Within r2SCAN, tetragonal Ti$_3$InGa$_2$ (#123) is found to have an indium electric field gradient (V$_{zz}$) of -10.8 ×10²¹ V/m², a (V$_{xx}$ − V$_{yy}$)/V$_{zz}$ at the In site of 0.00, an absolute value of the nuclear quadrupole coupling constant of indium of 201 MHz, a highest NQR transition frequency for In of 33.6 MHz, a gallium electric field gradient (V$_{zz}$) of -8.31 ×10²¹ V/m² and a (V$_{xx}$ − V$_{yy}$)/V$_{zz}$ at the Ga site of 0.00.
Within r2SCAN, tetragonal Pt$_9$AgIn$_2$ (#123) is found to have a silver electric field gradient (V$_{zz}$) of 0.36 ×10²¹ V/m², a (V$_{xx}$ − V$_{yy}$)/V$_{zz}$ at the Ag site of 0.00, an indium electric field gradient (V$_{zz}$) of -0.72 ×10²¹ V/m², a (V$_{xx}$ − V$_{yy}$)/V$_{zz}$ at the In site of 0.00, an absolute value of the nuclear quadrupole coupling constant of indium of 13.4 MHz and a highest NQR transition frequency for In of 2.23 MHz.
Within r2SCAN, tetragonal YPtSi$_3$ (#107) is found to have an yttrium electric field gradient (V$_{zz}$) of 0.87 ×10²¹ V/m² and a (V$_{xx}$ − V$_{yy}$)/V$_{zz}$ at the Y site of 0.00.
Within r2SCAN+rVV10, monoclinic FrMgSbTe$_3$ (#11) is found to have an antimony electric field gradient (V$_{zz}$) of -7.22 ×10²¹ V/m², a (V$_{xx}$ − V$_{yy}$)/V$_{zz}$ at the Sb site of 0.12, an absolute value of the nuclear quadrupole coupling constant of antimony of 94.8 MHz and a highest NQR transition frequency for Sb of 28.4 MHz.
orthorhombic Sc$_3$Ga$_2$Al (#65) was studied in r2SCAN, where its gallium electric field gradient (V$_{zz}$) equals -0.50 ×10²¹ V/m², its (V$_{xx}$ − V$_{yy}$)/V$_{zz}$ at the Ga site equals 0.36, its absolute value of the nuclear quadrupole coupling constant of gallium equals 2.06 MHz, its highest NQR transition frequency for Ga equals 1.05 MHz, its aluminum electric field gradient (V$_{zz}$) equals 0.23 ×10²¹ V/m² and its (V$_{xx}$ − V$_{yy}$)/V$_{zz}$ at the Al site equals 0.40.
triclinic TlHfPS$_5$ (#2) was studied in r2SCAN+rVV10, where its thallium electric field gradient (V$_{zz}$) equals -7.31 ×10²¹ V/m², its (V$_{xx}$ − V$_{yy}$)/V$_{zz}$ at the Tl site equals 0.15, its hafnium electric field gradient (V$_{zz}$) equals 6.69 ×10²¹ V/m², its (V$_{xx}$ − V$_{yy}$)/V$_{zz}$ at the Hf site equals 0.72, its absolute value of the nuclear quadrupole coupling constant of hafnium equals 545 MHz and its highest NQR transition frequency for Hf equals 110 MHz.
Within r2SCAN, Y2Sc2BCl5 (C2/m) is found to have an yttrium electric field gradient (V$_{zz}$) of 6.74 ×10²¹ V/m², a (V$_{xx}$ − V$_{yy}$)/V$_{zz}$ at the Y site of 0.56, a scandium electric field gradient (V$_{zz}$) of -3.91 ×10²¹ V/m², a (V$_{xx}$ − V$_{yy}$)/V$_{zz}$ at the Sc site of 0.29, an absolute value of the nuclear quadrupole coupling constant of scandium of 20.8 MHz and a highest NQR transition frequency for Sc of 4.41 MHz.
Within r2SCAN, Co2TmSi2 (I4/mmm) is found to have a cobalt electric field gradient (V$_{zz}$) of -3.46 ×10²¹ V/m², a (V$_{xx}$ − V$_{yy}$)/V$_{zz}$ at the Co site of 0.00, an absolute value of the nuclear quadrupole coupling constant of cobalt of 35.2 MHz, a highest NQR transition frequency for Co of 7.54 MHz, a silicon electric field gradient (V$_{zz}$) of 1.72 ×10²¹ V/m² and a (V$_{xx}$ − V$_{yy}$)/V$_{zz}$ at the Si site of 0.00.
C16H10ClNO2 (P-1) was studied in r2SCAN+rVV10, where its nitrogen electric field gradient (V$_{zz}$) equals -8.33 ×10²¹ V/m², its (V$_{xx}$ − V$_{yy}$)/V$_{zz}$ at the N site equals 0.09, its absolute value of the nuclear quadrupole coupling constant of nitrogen equals 4.12 MHz, its highest NQR transition frequency for N equals 3.18 MHz, its chlorine electric field gradient (V$_{zz}$) equals 35.8 ×10²¹ V/m² and its (V$_{xx}$ − V$_{yy}$)/V$_{zz}$ at the Cl site equals 0.17.
Within r2SCAN+rVV10, orthorhombic BaLaAgTeS$_2$ (#63) is found to have a silver electric field gradient (V$_{zz}$) of 3.43 ×10²¹ V/m², a (V$_{xx}$ − V$_{yy}$)/V$_{zz}$ at the Ag site of 0.22, a barium electric field gradient (V$_{zz}$) of -4.96 ×10²¹ V/m², a (V$_{xx}$ − V$_{yy}$)/V$_{zz}$ at the Ba site of 0.38, an absolute value of the nuclear quadrupole coupling constant of barium of 28.3 MHz and a highest NQR transition frequency for Ba of 14.5 MHz.
orthorhombic Ca$_3$Zn$_2$In$_2$ (#65) was studied in r2SCAN, where its zinc electric field gradient (V$_{zz}$) equals 6.64 ×10²¹ V/m², its (V$_{xx}$ − V$_{yy}$)/V$_{zz}$ at the Zn site equals 0.02, its absolute value of the nuclear quadrupole coupling constant of zinc equals 19.6 MHz, its highest NQR transition frequency for Zn equals 5.87 MHz, its indium electric field gradient (V$_{zz}$) equals 4.08 ×10²¹ V/m² and its (V$_{xx}$ − V$_{yy}$)/V$_{zz}$ at the In site equals 0.38.
Within r2SCAN+rVV10, cubic ordered In$_{0.875}$Al$_{0.125}$P (#216) is found to have an aluminum electric field gradient (V$_{zz}$) of 0.00 ×10²¹ V/m².
Within r2SCAN, monoclinic K$_2$SiH$_2$F$_4$ (#12) is found to have a potassium electric field gradient (V$_{zz}$) of 0.43 ×10²¹ V/m², a (V$_{xx}$ − V$_{yy}$)/V$_{zz}$ at the K site of 0.91, an absolute value of the nuclear quadrupole coupling constant of potassium of 0.627 MHz, a highest NQR transition frequency for K of 0.354 MHz, a silicon electric field gradient (V$_{zz}$) of -9.34 ×10²¹ V/m² and a (V$_{xx}$ − V$_{yy}$)/V$_{zz}$ at the Si site of 0.03.
Within r2SCAN+rVV10, orthorhombic NiIr$_2$Se$_5$ (#63) is found to have a nickel electric field gradient (V$_{zz}$) of 6.36 ×10²¹ V/m², an absolute value of the nuclear quadrupole coupling constant of nickel of 24.9 MHz and a highest NQR transition frequency for Ni of 12.6 MHz.
Within r2SCAN, monoclinic Sr$_2$AcTaO$_6$ (#14) is found to have a tantalum electric field gradient (V$_{zz}$) of 6.59 ×10²¹ V/m², a (V$_{xx}$ − V$_{yy}$)/V$_{zz}$ at the Ta site of 0.92, an absolute value of the nuclear quadrupole coupling constant of tantalum of 505 MHz and a highest NQR transition frequency for Ta of 98.3 MHz.
Within r2SCAN, triclinic TlGeClF$_6$ (#1) is found to have a chlorine electric field gradient (V$_{zz}$) of 24.5 ×10²¹ V/m², a (V$_{xx}$ − V$_{yy}$)/V$_{zz}$ at the Cl site of 0.73, an absolute value of the nuclear quadrupole coupling constant of chlorine of 48.4 MHz and a highest NQR transition frequency for Cl of 26.3 MHz.
Within r2SCAN+U, Cu2TiF8 (C2/m) is found to have a copper electric field gradient (V$_{zz}$) of 24.7 ×10²¹ V/m², a (V$_{xx}$ − V$_{yy}$)/V$_{zz}$ at the Cu site of 0.49, an absolute value of the nuclear quadrupole coupling constant of copper of 131 MHz, a highest NQR transition frequency for Cu of 68.2 MHz, a titanium electric field gradient (V$_{zz}$) of 3.03 ×10²¹ V/m² and a (V$_{xx}$ − V$_{yy}$)/V$_{zz}$ at the Ti site of 0.27.
Within r2SCAN, orthorhombic VFeCoNi (#47) is found to have a vanadium electric field gradient (V$_{zz}$) of 0.77 ×10²¹ V/m², a (V$_{xx}$ − V$_{yy}$)/V$_{zz}$ at the V site of 0.43, an absolute value of the nuclear quadrupole coupling constant of vanadium of 0.970 MHz, a highest NQR transition frequency for V of 0.204 MHz, an iron electric field gradient (V$_{zz}$) of -0.70 ×10²¹ V/m² and a (V$_{xx}$ − V$_{yy}$)/V$_{zz}$ at the Fe site of 0.92.
Within r2SCAN+rVV10, Au3K2RbP2 (R-3m) is found to have a rubidium electric field gradient (V$_{zz}$) of -3.80 ×10²¹ V/m², a (V$_{xx}$ − V$_{yy}$)/V$_{zz}$ at the Rb site of 0.00, an absolute value of the nuclear quadrupole coupling constant of rubidium of 12.3 MHz, a highest NQR transition frequency for Rb of 6.13 MHz, a potassium electric field gradient (V$_{zz}$) of 0.23 ×10²¹ V/m² and a (V$_{xx}$ − V$_{yy}$)/V$_{zz}$ at the K site of 0.00.
Within r2SCAN, tetragonal ordered Zr$_{0.5}$Ti$_{0.5}$Pt$_3$ (#123) is found to have a zirconium electric field gradient (V$_{zz}$) of 0.34 ×10²¹ V/m², a (V$_{xx}$ − V$_{yy}$)/V$_{zz}$ at the Zr site of 0.00, an absolute value of the nuclear quadrupole coupling constant of zirconium of 1.45 MHz, a highest NQR transition frequency for Zr of 0.435 MHz, a titanium electric field gradient (V$_{zz}$) of -0.19 ×10²¹ V/m² and a (V$_{xx}$ − V$_{yy}$)/V$_{zz}$ at the Ti site of 0.00.
monoclinic Rb$_3$SnBiSb$_2$ (#8) was studied in r2SCAN+rVV10, where its tin electric field gradient (V$_{zz}$) equals -15.8 ×10²¹ V/m², its (V$_{xx}$ − V$_{yy}$)/V$_{zz}$ at the Sn site equals 0.34, its bismuth electric field gradient (V$_{zz}$) equals -55.8 ×10²¹ V/m², its (V$_{xx}$ − V$_{yy}$)/V$_{zz}$ at the Bi site equals 0.35, its absolute value of the nuclear quadrupole coupling constant of bismuth equals 569 MHz and its highest NQR transition frequency for Bi equals 93.9 MHz.
ScAuAl2 (P4/mmm) was studied in r2SCAN, where its scandium electric field gradient (V$_{zz}$) equals 0.38 ×10²¹ V/m², its (V$_{xx}$ − V$_{yy}$)/V$_{zz}$ at the Sc site equals 0.00, its absolute value of the nuclear quadrupole coupling constant of scandium equals 2.04 MHz, its highest NQR transition frequency for Sc equals 0.437 MHz, its aluminum electric field gradient (V$_{zz}$) equals 1.86 ×10²¹ V/m² and its (V$_{xx}$ − V$_{yy}$)/V$_{zz}$ at the Al site equals 0.89.
Within r2SCAN+U, triclinic CsPb$_2$NpCl$_8$ (#2) is found to have a cesium electric field gradient (V$_{zz}$) of -8.10 ×10²¹ V/m², a (V$_{xx}$ − V$_{yy}$)/V$_{zz}$ at the Cs site of 0.35, an absolute value of the nuclear quadrupole coupling constant of cesium of 0.672 MHz, a highest NQR transition frequency for Cs of 0.142 MHz, a lead electric field gradient (V$_{zz}$) of -14.7 ×10²¹ V/m² and a (V$_{xx}$ − V$_{yy}$)/V$_{zz}$ at the Pb site of 0.39.
Within r2SCAN, tetragonal Y$_2$Au$_4$ZnGa$_3$ (#115) is found to have an yttrium electric field gradient (V$_{zz}$) of 3.02 ×10²¹ V/m², a (V$_{xx}$ − V$_{yy}$)/V$_{zz}$ at the Y site of 0.27, a zinc electric field gradient (V$_{zz}$) of -1.16 ×10²¹ V/m², a (V$_{xx}$ − V$_{yy}$)/V$_{zz}$ at the Zn site of 0.00, an absolute value of the nuclear quadrupole coupling constant of zinc of 3.42 MHz and a highest NQR transition frequency for Zn of 1.03 MHz.